Calculated properties

1. Ba4SrO5 in I4/m: WC unit cell volume (20 atoms) 399.9 Å³